First-principles data

When Cs3NpS4 [Cmmm] is calculated with r2SCAN+rVV10 shifted to the HSE06 gap, the RI at 589 nm (along a) is 2.38, the real part of the refractive index for E ∥ b at 589 nm is 2.65 and the index of refraction for c-polarized light (589 nm) is 1.37.

When TlInF6 [P-31c] is calculated with r2SCAN shifted to the HSE06 gap, the n(E ⊥ c) at 589 nm is 1.57 and the index of refraction for c-polarized light (589 nm) is 1.59.

We ran r2SCAN+rVV10 shifted to the HSE06 gap on Li2Ca3Cl8 [Cmce] and found that its RI at 589 nm (along a) is 1.67, its real part of the refractive index for E ∥ b at 589 nm is 1.65 and its index of refraction for c-polarized light (589 nm) is 1.66.

We ran r2SCAN+rVV10 shifted to the HSE06 gap on SrSn2S4 [Pnma] and found that its RI at 589 nm (along a) is 2.65, its real part of the refractive index for E ∥ b at 589 nm is 2.70 and its index of refraction for c-polarized light (589 nm) is 2.78.